First-principles data

With r2SCAN, we obtain for barium palladium gallium germanide (Ba2Pd4GaGe3) in P-4m2 a volume of 21.1 Å3/atom.